First-principles data

potassium tin oxide (K₂Sn₃O₇) [Pnma] | r2SCAN | calculated bandgap energy: 2.51 eV
GaBi [P-1] | HSE06 | calculated bandgap energy: 0.00 eV
rubidium thallium silver chloride (Rb₃Tl₂AgCl₆) [C2/m] | HSE06 | calculated bandgap energy: 4.50 eV
CdBaOPo [P6₃mc], +2.25% (101̄0) biaxial strain, out-of-plane dimension fixed | DD-RSH-CAM (remark: doubtful: the k-mesh, or the interpolation on it, may be too coarse) | calculated bandgap energy: 1.37 eV
Ti6C2N [P42/mnm] | r2SCAN | calculated bandgap energy: 0.00 eV
lanthanum silver silicide (LaAgSi₂) [Cmcm] | r2SCAN | calculated bandgap energy: 0.00 eV
intermetallic HfTaNi₆ [P6̄m2] | PBEsol+DMFT | calculated bandgap energy: 0.00 eV
Mg2CdSe3 [Cc] | GW (G₀W₀@r2SCAN) | calculated bandgap energy: 3.55 eV
BaCa₆O₁₇P₄ [R3̄m] | HSE06 | calculated bandgap energy: 6.06 eV
hafnium diselenide (HfSe₂) [R3̄m] | HSE06+D3(BJ) | calculated bandgap energy: 1.04 eV; vs expt.: HfSe2 (1T): band gap 1.1 eV (indirect)
NiPd4 [I4/mmm] | r2SCAN | calculated bandgap energy: 0.00 eV
InTlP₂Se₆ [P1̄], structure relaxed with r2SCAN+rVV10 | PBEsol-1/2 | calculated bandgap energy: 1.89 eV
copper titanium selenide (Cu₂TiSe₃) [C2/m], at the lattice parameters of Cu₂HfSe₃ | r2SCAN | calculated bandgap energy: 0.45 eV
theta-alumina | GW (G₀W₀@r2SCAN) | calculated bandgap energy: 8.07 eV; vs expt.: band gap 7.4 eV (θ)
Na₆O₅PBr [F4̄3m] | HSE06 | calculated bandgap energy: 3.97 eV
intermetallic CaIn₃Bi₂ [C2/c], (001) surface, film 13.2 angstroms in thickness | HSE06 | calculated bandgap energy: 0.00 eV
CrSb₃S₈ [R3̄m] | HSE06 | calculated bandgap energy: 0.00 eV
intermetallic Zr₂NbMn₂ [Immm] | HSE06 | calculated bandgap energy: 0.00 eV
calcium beryllium phosphide (CaBe₅P₄) [R3m] | HSE06 | calculated bandgap energy: 0.46 eV
europium molybdenum oxide (Eu₃MoO₆) [R3̄] | r2SCAN | calculated bandgap energy: 0.00 eV
lithium copper fluoride (Li₆CuF₈) [I4/mmm] | HSE06 | calculated bandgap energy: 4.25 eV
In4GaS6 [Cc] | HSE06 | calculated bandgap energy: 0.00 eV
SnCdSeO₆ [P312] | HSE06 | calculated bandgap energy: 2.80 eV
scandium indium telluride (ScInTe₃) [C2/m] | r2SCAN | calculated bandgap energy: 0.52 eV